Calculated properties

formula & symmetry & system & theory & remark & result \\
\hline
YbAl$_3$AmO$_7$ & Cmm2 & - & DFT-r2SCAN & - & Yb magnetic moment -0.46 Bohr magnetons; Am magnetic moment 5.90 Bohr magnetons \\
monoclinic hafnium dioxide & - & $\mathrm{H_{i}}$–$\mathrm{H_{i}}$ & DFT-r2SCAN & - & metastable double donor level (+2/+1) above E$_v$ 4.24 eV; metastable donor level (+1/0) above E$_v$ 1.01 eV; metastable acceptor level (0/-1) above E$_v$ 4.67 eV; metastable double acceptor level (-1/-2) above E$_v$ 3.01 eV \\
Mg$_2$CdSe$_3$ & Cc & $\mathrm{V_{Se}}$ center, 4a site at x = 0.37, y = 0.09, z = 0.12, growth conditions giving the lowest defect formation energy & r²SCAN+rVV10 with HSE06 band edges & - & ΔH$_f$ (E$_F$ = E$_{VBM}$ + E$_g$/2) 2.02 eV \\
ordered Cs$_{0.5}$Li$_{0.5}$CuCl$_2$ & I222 & - & DFT-HSE06 & - & calculated E$_{gap}$ 3.96 eV \\
KBaAmWO6 & F-43m & - & DFT-r2SCAN & - & μ_0M_s 0.46 T \\
Mg$_6$In$_5$ & Cmmm & - & DFT-r2SCAN & - & C11 62.7 GPa; C12 25.9 GPa; C13 34.0 GPa; C22 66.3 GPa; C23 34.7 GPa; C33 61.5 GPa \\
MnInGaO$_4$ & Imma & 600 K & r²SCAN+U & - & phonon frequency below which 50% of the heat is carried for a grain size of 100 nm 82 cm-1; phonon frequency below which 90% of the heat is carried for a grain size of 100 nm 234 cm-1 \\
CaGa$_2$Te$_4$ & P$\bar{4}$2m & - & PET-OMat-S (machine-learned potential) & - & lowest ω$_{opt}$(Γ) (< 0 if imaginary) 43.35 cm-1 \\
Cu$_2$NiTaO$_6$ & P1 & - & r²SCAN+U & - & magnitude of the spin contribution to the nickel magnetic moment in the presence of SOC 1.65 Bohr magnetons; total spin moment (SOC included) 1.00 μB per formula unit \\
Ca$_2$Ta(PO$_4$)$_3$ & Fddd & ion: Mn2+ & r²SCAN+U, scaled to measurement & - & photoluminescence (PL) emission energy of divalent manganese from r2SCAN with a Hubbard U correction 2.20 eV \\
NbAuGa$_2$ & P4/mmm & - & DFT-r2SCAN & - & density of states at the Fermi energy 0.27 per eV per atom \\
Sb2OSeS & C2/m & - & r²SCAN+rVV10 shifted to the HSE06 gap & - & static refractive index n(0) 3.11; electronic dielectric constant 9.67; refractive index at a wavelength of 589 nm 3.65; birefringence in the long-wavelength limit 0.332; birefringence at a wavelength of 589 nm 0.590; photon energy at which the direct absorption coefficient reaches 1 μm⁻¹ 1.67 eV \\
K$_2$Pu$_3$O$_8$(SeO$_3$)$_2$ & P$\bar{1}$ & - & r²SCAN+U & - & E$_f$ -2.19 eV atom⁻¹ \\
ZnAlSbTe & R3m & - & DFT-HSE06 & - & calculated smallest direct band-gap energy E$_g$,dir 2.05 eV; calculated band gap with SOC 1.81 eV; calculated smallest same-k valence-to-conduction gap with SOC 1.81 eV \\
ordered Ba$_{0.8}$Sr$_{0.2}$ & I4/m & - & DFT-r2SCAN & - & bare plasma frequency ω$_{pl}$ 1.75 eV; r.m.s. Fermi speed 3.08 ×10⁵ m/s; ρ·λ 52.5 ×10⁻¹⁶ Ω m²; smallest principal plasma frequency 1.69 eV; largest principal plasma frequency 1.86 eV; product of resistivity and electron mean free path along the most favourable axis 43.5 ×10⁻¹⁶ Ω m² \\
HfFe$_3$Zn$_9$ & C2/m & - & r²SCAN+SOC & - & hafnium orbital moment m$_{orb}$ for the [1 0 0.37] spin direction 0.002 Bohr magnetons \\
Cs$_2$VOF$_4$·H$_2$O & C2/c & - & r²SCAN+U & - & distance to the convex hull 1 meV per atom; crystallographic density D$_x$ 4.08 g/cm3 \\
AlCl3 & C2/m & at 300 K & r²SCAN+rVV10 & - & median v$_g$ (heat carriers, highest-κ direction) 2.6 km s⁻¹; median heat-carrier lifetime in the most thermally conductive direction 8.7 ps \\
Rb$_2$LiBaBr$_5$ & Cmc2$_1$ & - & r²SCAN+rVV10 & - & average volume per atom 34.8 A^3/atom \\
amorphous O$_{0.75}$W$_{0.25}$ & - & $\mathrm{F_{O}}$ center, averaged over sites & DFT-r2SCAN & the same calculation in HSE06 failed its lab check; a learned potential made the glass & donor level (+1/0) above E$_v$ 2.56 eV; acceptor level (0/-1) above E$_v$ 2.71 eV; transition level (+1/-1) above E$_v$ 2.64 eV \\
cobalt(II) hexafluoroarsenate (Co(AsF$_6$)$_2$) & P$\bar{1}$ & - & r²SCAN+U+rVV10 & - & C45 4.6 GPa; C46 -0.2 GPa; C56 -4.0 GPa \\
PaTl$_3$Po$_4$ & Cmmm & - & DFT-HSE06 & - & calculated smallest direct band-gap energy E$_g$,dir 0.83 eV; calculated band gap with SOC 0.17 eV; calculated smallest same-k valence-to-conduction gap with SOC 0.36 eV \\
FePdSe$_4$ & C2/m & - & r²SCAN+rVV10 & - & μ_0M_s 0.23 T; spin polarization at the Fermi level 16 % \\
Ca$_4$SbPO & I4mm & 300 K & DFT-r2SCAN & - & frequency at which the normalised accumulated lattice thermal conductivity reaches 50% 52 cm-1; frequency at which the normalised accumulated lattice thermal conductivity reaches 90% 250 cm-1 \\
scheelite europium vanadate & - & 300 K & DFT-r2SCAN & - & lattice thermal conductivity along the a axis within a single 100 nm grain 4.6 W/m·K; κ$_L$ ∥ b (within one 100 nm grain) 4.6 W/m·K; single-grain lattice thermal conductivity κ$_l$ (c axis, 100 nm grain) 3.7 W/m·K \\
Li$_4$Eu$_3$Bi$_4$ & Immm & - & r²SCAN+rVV10 & - & N_5d(E$_F$) of Eu in states/(eV·Eu atom) 0.15; N_4f(E$_F$) of Eu in states/(eV·Eu atom) 0.76; N_6s(E$_F$) of Bi in states/(eV·Bi atom) 0.011; N_6p(E$_F$) of Bi in states/(eV·Bi atom) 0.23 \\
K2NiF4-type Ca2SiO4 & I4/mmm & +1% biaxial strain in the (100) plane & PBE0 & - & lowest ω$_{opt}$(Γ) (< 0 if imaginary) 192.9 cm-1 \\
C12H13CuNO3 & P-1 & - & r²SCAN+rVV10 & - & magnetization M 0.00 Bohr magnetons per atom \\
Nb$_4$Au & I4/m & - & DFT-r2SCAN & - & density of electronic states g(E) within roughly 0.4 eV on either side of the Fermi level 0.931 states/eV per atom; highest Γ-point phonon frequency of the simulation cell 226.8 cm-1 \\
Li$_7$Nb$_8$O$_{24}$ (001) & P1 & O termination above O, O and 2 Nb and, on the other side, LiO termination above O & DFT-r2SCAN & - & surface energy γ̄ (mean of top and bottom surfaces) 1.03 J/m2; occupied surface-state energy relative to the VBM 0.38 eV; mean tensile surface stress averaged over in-plane directions 0.6 N/m \\
cubic Laves phase ZrW$_2$(110)/cubic pyrochlore Ca$_2$Nb$_2$O$_7$(110) interface & - & - & r²SCAN+rVV10 & this method failed a lab check: work of separation & interface separation energy 1.90 J/m2 \\
CoFe$_3$V$_2$(PO$_4$)$_6$ & P1 & - & r²SCAN+U shifted to the HSE06 gap & - & calculated optical absorption onset relative to E$_g$ 0.05 eV; photon energy at which the direct absorption coefficient reaches 10 μm⁻¹ 3.82 eV; direct absorption coefficient at 589 nm 0.00 per μm; ideal solar cell efficiency η (thickness L = 0.5 μm, direct absorption) 5.3 % \\